Simulation summary

CrSnRuO6 (space group P42nm), at 300 K
functional: r2SCAN+U
third-order anharmonic force in classically sampled thermal configurations as a percent of the harmonic force: 15
percent of heat-carrying phonon scattering due to four-phonon processes: 2
coherences' conductivity κC as a percentage of total lattice thermal conductivity: 1